{"formula": "Ca₂MgN₂", "sg": "P2₁/c", "case": "temperature: 600 K", "xc": "r2SCAN", "lattice thermal conductivity (a) [W/(m K)]": 3.0, "lattice thermal conductivity (b) [W/(m K)]": 3.8, "lattice thermal conductivity (c) [W/(m K)]": 3.9}
{"formula": "LuScSe₄", "sg": "P4mm", "case": "(3,3) superlattice", "xc": "PBEsol", "volume [Å³/atom]": 20.5}
{"formula": "HfIr₃ (111) on BeO (0001)B, lattice match 2", "xc": "r2SCAN+rVV10", "remark": "this method failed a lab check: work of separation", "work of separation [J/m²]": 2.03}
{"formula": "AgVF₅", "sg": "C2/c", "xc": "r2SCAN+U", "density [g/cm³]": 4.11}
{"formula": "Fe₂Co₃In", "sg": "C2/m", "xc": "LDA", "density of states within about 0.2 eV of the Fermi level [states/eV per atom]": 0.905, "spin polarisation near the Fermi level [%]": -54.15, "largest spin moment on one atom [μB]": 2.512}
{"formula": "Hf6ZnIn", "sg": "P4/mmm", "xc": "r2SCAN", "states at the Fermi level [per eV per atom]": 0.82}
{"formula": "Y₅Sn₂Bi₂", "sg": "Cmce", "xc": "r2SCAN+rVV10", "magnetisation [T]": 0.046, "spin polarisation at Fermi level [%]": 60}
{"formula": "C₃₂H₃₀CoN₂O₁₀", "sg": "P1̄", "xc": "r2SCAN+rVV10", "energy above hull [meV/atom]": 169, "cohesive energy [eV/atom]": 5.11, "density [g/cm³]": 1.56}
{"formula": "KGeF₂Cl", "sg": "P2₁/m", "xc": "r2SCAN", "remark": "doubtful", "hole mass (harmonic mean over directions) [m_e]": 1.372}
{"formula": "Pt₃B₂", "sg": "R3̄c", "xc": "r2SCAN", "unscreened plasma energy of free electrons [eV]": 4.99, "least unscreened plasma energy over polarisations [eV]": 4.93, "lowest plasmon [eV]": 21.19, "sunlight absorbed by an opaque piece [%]": 48, "daylight through a 10 nm film [%]": 23, "width of hyperbolic range [eV]": 0.00}
{"formula": "NbAl", "sg": "P2₁/m", "xc": "r2SCAN", "mean interband ε2 from 800 to 2500 nm": 31}
{"formula": "BaSn₃Te₄", "sg": "Cmmm", "case": "holes", "xc": "HSE06 with spin–orbit coupling", "highest power factor over relaxation time (with a coefficient of at least 100 microvolt per K, 300 K) [×10¹⁰ W/(m K² s)]": 18}
{"formula": "La3PtIn11", "sg": "P4/mmm", "xc": "r2SCAN", "bulk modulus [GPa]": 62}
{"formula": "InGa₂Sb₃", "sg": "Cc", "xc": "r2SCAN+rVV10", "hole mass (at 2° from the normal to the ab plane) [m_e]": 0.24, "hole mass (at 2° from a) [m_e]": 0.33, "hole mass (along b) [m_e]": 0.37}
{"formula": "Ac₂ZnMnO₆", "sg": "C2/m", "xc": "r2SCAN+rVV10", "largest spin moment on one atom [μB]": 2.629}
{"formula": "MoReSi2", "sg": "P4mm", "case": "(001) surface", "xc": "r2SCAN", "surface energy [J/m2]": 2.59}